Calculated properties

Compound, Theory, Remark, Schottky barrier height for electrons [eV], Schottky barrier height for holes [eV]
RuGa/β-Ga2O3(001) Schottky contact, r2SCAN with HSE06 band edges, this method failed its lab check, 1.26, 2.93
Pnma Ir3Si4(100) on P4/nmm LaOF(001), r2SCAN+rVV10 with HSE06 band edges, this method failed a lab check: a barrier's change between two metals on one substrate, 2.38, 4.02
orthorhombic AuSn4(001) on a monoclinic AlGa3N4(010) [wurtzite (11-20)] substrate, r2SCAN+rVV10 with HSE06 band edges, this method failed a lab check: a barrier's change between two metals on one substrate, 1.45, 2.29
HfRh3/O-terminated diamond(001) Schottky contact, r2SCAN with HSE06 band edges, this method failed its lab check, 3.28, 2.02